Computed values

Compound; Symmetry; System; Method; Result
FK3Po; Pm-3m; -; r2SCAN shifted to the HSE06 gap with spin–orbit coupling; "direct absorption coefficient at 589 nm 0.00 per μm; maximum theoretical PV efficiency for a 0.5-micrometer-thick absorber (direct absorption only) 18.4 %"
Mg3SeTe5Zn3; P3m1; -; r2SCAN meta-GGA; atomic volume 30 Å³ per atom
AsKMg; P4/nmm; -; r2SCAN+rVV10; "averaged K self-IFC 31 N/m; averaged Mg self-IFC 87 N/m; averaged As self-IFC 92 N/m"
Mn2RhSn3; Cmmm; -; r2SCAN meta-GGA; net magnetization 0.0 μB/atom
Pt3Se8Sn; C2/m; -; DFT-LDA; computed E_g 0.0 eV
InMoO4; Cmmm; -; HSE06 hybrid DFT; computed minimum direct band gap 2.10 eV
Cu6Si2Y; P4/mmm; -; r2SCAN meta-GGA; compression modulus 136 GPa
Ag3Mg3Sc2; P4/mmm; -; r2SCAN meta-GGA; "crystallographic density D_x 5.08 g cm⁻³; energy above the lowest-energy combination of other phases 30 meV per atom; E_coh per atom 2.90 eV per atom; D(E_F) 0.54 per eV per atom"
BaSb2Sn4; R-3m; -; r2SCAN+rVV10; "second-order elastic constant C11 51.0 GPa; second-order elastic constant C12 37.8 GPa; second-order elastic constant C13 27.9 GPa; second-order elastic constant C44 20.5 GPa; second-order elastic constant C14 6.3 GPa"
AgIrO8S2; C2/m; C substituting for O (C_O), 8j, frac. coords. 0.02 0.26 0.29; DD-RSH-CAM; "(1+/0) CTL above the VBM 1.49 eV; (1+/0) CTL below the CBM 4.39 eV; (0/1−) CTL above the VBM 3.39 eV; (0/1−) CTL below the CBM 2.49 eV; (1−/2−) CTL above the VBM 5.63 eV; (1−/2−) CTL below the CBM 0.25 eV"
(010)-oriented AlO4W surface; P2_1/c; 6.8-Å-thick slab; HSE06 hybrid DFT; workfunction 4.6 eV
O6TiV2; Pnnm; -; r2SCAN+U; net magnetization 0.0 μB/atom